Simulation summary

ReW on amorphous Al2O3 by DFT (r2SCAN) (remark: a learned potential made the glass) => work function Φ of the detached electrode 4.343 eV, work of adhesion Wad for rigid separation 2.180 J/m²
crystalline TaWN2–a-Al2O3 interface, with 2 O/nm² at the interface by DFT (r2SCAN) (remark: a learned potential made the glass) => work function Φ of the detached electrode 5.456 eV, work of adhesion Wad for rigid separation 1.523 J/m²
AlIr on amorphous ZrO2 by DFT (r2SCAN) (remark: a learned potential made the glass) => work function Φ of the detached electrode 4.291 eV, work of adhesion Wad for rigid separation 2.887 J/m²
Cd on amorphous Al2O3 by DFT (r2SCAN) (remark: a learned potential made the glass) => work function Φ of the detached electrode 3.88 eV, work of adhesion Wad for rigid separation 0.479 J/m²
crystalline Zr3W on amorphous HfO2 with 4.5 O/nm² between them by DFT (r2SCAN) (remark: a learned potential made the glass) => work function Φ of the detached electrode 3.803 eV, work of adhesion Wad for rigid separation 3.552 J/m²
crystalline MoZrN2–a-ZrO2 interface, with 2 O/nm² at the interface by DFT (r2SCAN) (remark: a learned potential made the glass) => work function Φ of the detached electrode 4.887 eV, work of adhesion Wad for rigid separation 4.370 J/m²
Co3In–a-HfSiO4 interface by DFT (r2SCAN) (remark: a learned potential made the glass) => work function Φ of the detached electrode 4.235 eV, work of adhesion Wad for rigid separation 0.391 J/m²
crystalline W3Ag on amorphous ZrO2 with 4.5 O/nm² between them by DFT (r2SCAN) (remark: a learned potential made the glass) => work function Φ of the detached electrode 5.433 eV, work of adhesion Wad for rigid separation 2.640 J/m²
crystalline Re3Al–a-ZrO2 interface, with 4.5 O/nm² at the interface by DFT (r2SCAN) (remark: a learned potential made the glass) => work function Φ of the detached electrode 5.082 eV, work of adhesion Wad for rigid separation 2.334 J/m²
crystalline IrTa on amorphous Al2O3 with 7 O/nm² between them by DFT (r2SCAN) (remark: a learned potential made the glass) => work function Φ of the detached electrode 5.223 eV, work of adhesion Wad for rigid separation 2.333 J/m²
Tc–a-ZrO2 interface by DFT (r2SCAN) (remark: a learned potential made the glass) => work function Φ of the detached electrode 4.254 eV, work of adhesion Wad for rigid separation 2.843 J/m²
crystalline W3TiN4 on amorphous ZrO2 by DFT (r2SCAN) (remark: a learned potential made the glass) => work function Φ of the detached electrode 3.625 eV, work of adhesion Wad for rigid separation 2.678 J/m²
largely disordered Ba3Ru–a-ZrO2 interface, with 7 O/nm² at the interface by DFT (r2SCAN) (remark: a learned potential made the glass) => work function Φ of the detached electrode 2.587 eV
crystalline Ni3Al on amorphous HfSiO4 by DFT (r2SCAN) (remark: a learned potential made the glass) => work function Φ of the detached electrode 4.778 eV, work of adhesion Wad for rigid separation 1.069 J/m²